Calculated properties

SrLu₂O₄ (space group Cmcm, no. 63), neutral Kr interstitial defect, 28-atom cell, from the pure elements / hybrid DFT (HSE06) (remark: doubtful: it includes the strain energy of another functional's geometry) / E_f: 7.74 eV
Zn₂RhO₄ (space group P4₁22, no. 91) / DFT (r2SCAN) / modulus of rigidity (G): 58.8 GPa / Young's modulus E: 159 GPa / Poisson's ratio ν: 0.35 / density ρ: 6.48 g cm⁻³ / bulk modulus: 177 GPa / elastic anisotropy (universal index): 0.19
ScRuCu₂ (space group P4/mmm, no. 123) / DFT (r2SCAN) / elastic stiffness constant C11: 177 GPa / elastic stiffness constant C12: 144 GPa / elastic stiffness constant C13: 125 GPa / elastic stiffness constant C33: 199 GPa / elastic stiffness constant C44: 97.8 GPa / elastic stiffness constant C66: 64.0 GPa
ordered La₃NSe₁.₅S₀.₅ (space group C2/m, no. 12) / DFT (r2SCAN) / formation energy from the elements: -2.02 eV/atom
IrPtGe₂ (space group Pmc2₁, no. 26) / DFT (r2SCAN) / interband ε_2 at 0.5 eV: 7.8 / interband ε_2 at 0.75 eV: 11 / interband ε_2 at 1 eV: 14 / interband ε_2 at 1.25 eV: 16 / interband ε_2 at 1.5 eV: 19 / interband ε_2 at 2 eV: 18
FeB-type ThSi / DFT (r2SCAN) / elastic stiffness constant C11: 154 GPa / elastic stiffness constant C12: 89.6 GPa / elastic stiffness constant C13: 71.2 GPa / elastic stiffness constant C22: 120 GPa / elastic stiffness constant C23: 64.8 GPa / elastic stiffness constant C33: 172 GPa
NiAuZn₁₀ (space group Imm2, no. 44) / vdW-DF3-opt1 / density of states N(E) averaged over approximately E_F ± 0.4 eV: 0.240 states/eV per atom
KBi₂CuS₄ (space group Cmc2₁, no. 36), Cu vacancy, in the growth that favours it most / r²SCAN with HSE06 band edges (remark: further charges may be stable) / formation energy with the Fermi level at midgap: 0.34 eV
TiBrCl (space group R3m, no. 160) / r²SCAN+rVV10 (remark: the magnetic order is undecided) / magnetic moment per atom: 0.00 μB per atom
PS₂ (space group P2₁, no. 4) / r²SCAN+rVV10 / elastic stiffness constant C44: 10.1 GPa / elastic stiffness constant C55: 14.6 GPa / elastic stiffness constant C66: 4.7 GPa / elastic stiffness constant C15: -2.7 GPa / elastic stiffness constant C25: -1.5 GPa / elastic stiffness constant C35: 7.0 GPa
Ba₂Pb₂YCu₃O₈ (space group P222₁, no. 17) / r²SCAN+U / average volume per atom: 15.3 Å³ per atom
cubic NdSb(100)/cubic YSb(100) stack / r²SCAN+rVV10 / work of interfacial separation: 1.44 J m⁻² / closest atomic contact across the interface: 3.14 Å / contact potential difference Φ(NdSb) − Φ(YSb): -0.115 eV
ordered CrTa₀.₅Nb₀.₅C₂ (space group R3̄m, no. 166), substitutional W impurity at the Nb site, 1 in 4 / AM05 / density of states N(E) averaged over approximately E_F ± 0.4 eV: 0.606 states/eV per atom / spin polarization near E_F: 34.40 % / largest local magnetic moment (spin contribution): 1.723 Bohr magnetons
SrSc₂Te₄ (space group Pnma, no. 62) / a fit to the RPA's screening (on r²SCAN's bands) / inverse screening length: 1.19 Å⁻¹
Sr₃Ga₂P₄ (space group C2/c, no. 15), substitutional Si impurity at the Ga site / DD-RSH-CAM / (1+/0) donor level above the valence band: 1.65 eV / (1+/0) donor level below the conduction band: 0.29 eV / (0/1-) acceptor level above the valence band: 1.72 eV / (0/1-) acceptor level below the conduction band: 0.22 eV
Mn₇ScS₈ (space group Fm3̄m, no. 225) / DFT (r2SCAN) / average volume per atom: 17.4 Å³ per atom